DFT results

Sr₄Zn₂AlSi₅ [P6̄m2, No. 187] | r2SCAN | Drude plasma energy ħΩ_p: 3.76 eV | root-mean-square Fermi velocity: 5.90 ×10⁵ m/s | λ × ρ_0: 22.2 ×10⁻¹⁶ Ω m² | lowest free-carrier plasma energy: 0.31 eV | max. plasma freq.: 4.60 eV | product of resistivity and electron mean free path along the most favourable axis: 14.8 ×10⁻¹⁶ Ω m²
In3Ga3AsN5 [Pm] | GFN1-xTB (tight binding) | volume: 17 Å^3/atom
InAsS₄ [I4̄, No. 82] | LDA (VWN) | calculated bandgap energy: 1.8 eV
Ag₂MgGeSe₄ [I4̄, No. 82] | r2SCAN+rVV10 | energy separation ΔE to the next valence band: 0.13 eV
La₄GaSiN [Cmcm, No. 63] | r2SCAN | Fermi-level DOS projected onto La 5d orbitals (per eV per La atom): 0.53 | Fermi-level DOS projected onto La 4f orbitals (per eV per La atom): 0.074 | Fermi-level DOS projected onto Ga 4s orbitals (per eV per Ga atom): 0.024 | Fermi-level DOS projected onto Ga 4p orbitals (per eV per Ga atom): 0.67 | Fermi-level DOS projected onto Si 3p orbitals (per eV per Si atom): 0.10 | Fermi-level DOS projected onto N 2p orbitals (per eV per N atom): 0.028
Ba₃Sb₂P [P6̄2m, No. 189] | r2SCAN with spin–orbit coupling (remark: The undoped crystal's own electrons and holes change the coefficient by 10 μV/K or more up to 10¹⁹ per cm³ at 600 K and up to 10²⁰ at 900 K, and the second set's often at heavier doping and lower temperature too. Those values, of which some even have their sign reversed, hang on the gap, and on giving electrons and holes the same relaxation time. r2SCAN usually makes a gap too narrow. HSE06 gives these bands a gap of 0.62 eV) | Seebeck coefficient at zero doping and 300 K with 1/τ(E) ∝ DOS(E): -422 μV K⁻¹ | Seebeck coefficient at zero doping and 600 K with 1/τ(E) ∝ DOS(E): -240 μV K⁻¹ | Seebeck coefficient at zero doping and 900 K with 1/τ(E) ∝ DOS(E): -210 μV K⁻¹
TiAuIn [F-43m], temperature: 300, bands: hse06, carriers: holes, doping: 19 | strained cells' levels (r2SCAN, without spin-orbit coupling) | deformation potential E_def of the valence band: 0.6 eV
Ti₄CO(1 0 1) surface [I4₁md, No. 109] | r2SCAN | surface formation energy: 2.1 J/m^2
Sr₃GaN₃ [P6₃/m, No. 176], point defect Mg_Ga, in the growth limit that most favours this defect | r2SCAN with HSE06 band edges | midgap formation energy: 1.66 eV
C₁₀H₄O₂S₄ [P1̄, No. 2] | r2SCAN+rVV10 | distance between the nearest carbon and hydrogen atoms: 1.08 Å | distance between the nearest carbon and oxygen atoms: 1.23 Å | shortest C–C distance: 1.37 Å | distance between the nearest carbon and sulfur atoms: 1.75 Å | shortest S–S distance: 2.04 Å
Rh₂HfGe [I4/mmm, No. 139] | r2SCAN | 400–700 nm absorption cross section per volume of a sphere in water in the small-particle limit: 8.9 μm²/μm³ | 700–1350 nm absorption cross section per volume of a sphere in water in the small-particle limit: 3.3 μm²/μm³
Ru₄Co [Immm, No. 71] | r2SCAN | electronic DOS in a window of about ±0.2 eV centered on the Fermi energy: 1.066 states/eV per atom
TaV₂ contact to gallium phosphide (110) | r2SCAN | interface energy per unit area: 0.04 J/m^2
scandium monosilicide (001) [Cmcm] deposited on hafnium oxide (111) [P2₁/c], fit 2 | r2SCAN+rVV10 with HSE06 band edges (remark: this method failed a lab check: a barrier's change between two metals on one substrate) | Schottky barrier to the conduction band: 0.949 eV | Schottky barrier to the valence band: 4.72 eV
AuCu3-type YbSn₃(1 1 0) surface, a half layer of YbSn termination above 2 Sn | r2SCAN | WF: 3.6 eV
SiAs4Se8 [F-43m], Se vacancy, site 16e at 0.62 0.62 0.62, in the growth that favours it most | r2SCAN+rVV10 with HSE06 band edges (remark: further charges may be stable) | formation energy at the VBM for charge state +2: 0.51 eV | formation energy at the VBM for charge state +1: 1.05 eV | formation energy at the VBM for charge state 0: 1.00 eV
CaLu₂O₄ [Pnma, No. 62], holes | r2SCAN with spin–orbit coupling | absolute Seebeck coefficient S(T = 300 K) at doping level N = 1e+18 cm⁻³: 642 μV K⁻¹ | absolute Seebeck coefficient S(T = 300 K) at doping level N = 1e+19 cm⁻³: 444 μV K⁻¹ | absolute Seebeck coefficient S(T = 300 K) at doping level N = 1e+20 cm⁻³: 256 μV K⁻¹ | absolute Seebeck coefficient S(T = 300 K) at doping level N = 1e+21 cm⁻³: 103 μV K⁻¹
Sc₃Zr(112̄0) surface [P6̄m2, No. 187], 9.8 Å thick layer | r2SCAN | electronic DOS in a window of about ±0.2 eV centered on the Fermi energy: 1.629 states/eV per atom
Rh₁₂GaB₆ [Im3̄, No. 204] | r2SCAN | log-log slope of magnetic moment versus volume: 3.37 | bulk modulus of elasticity: 236 GPa
SrClI [P3m1, No. 156] | r2SCAN+rVV10 | wavenumber of the lowest-lying optical phonon at the Brillouin zone centre (negative if imaginary): 91.34 cm^-1
TaNi2Si2 [I4/mmm] | SG4 | wavenumber of the lowest-lying optical phonon at the Brillouin zone centre (negative if imaginary): 138.5 cm^-1
CaF2 [Fm-3m], Ca vacancy | r2SCAN with HSE06 band edges | number of unpaired electrons in the +1 charge state: 1 | number of unpaired electrons in the 0 charge state: 0.00 | number of unpaired electrons in the -1 charge state: 1 | number of unpaired electrons in the -2 charge state: 0.00
TiPd7 [I4/mmm] | r2SCAN | elastic stiffness C11: 234 GPa | elastic stiffness C12: 166 GPa | elastic stiffness C13: 160 GPa | elastic stiffness C33: 246 GPa | elastic stiffness C44: 94.8 GPa | elastic stiffness C66: 104 GPa
alpha-NaFeO2-type SrHfN2 [R-3m] | HSE06 | high-frequency dielectric constant: 7.45 | refraction index: 2.73 | refractive index anisotropy (Δn): 0.152 | sub-gap reflectivity R: 0.215 | electronic polarizability: 9.30 Å³ per formula unit